Simulation summary

Q: What does DFT (r2SCAN) give for Ti3MoMn [Cmcm]?
A: The ⟨q_Bader⟩(Ti) is 0.83 e, the ⟨q_Bader⟩(Mo) is -1.60 e and the ⟨q_Bader⟩(Mn) is -0.88 e.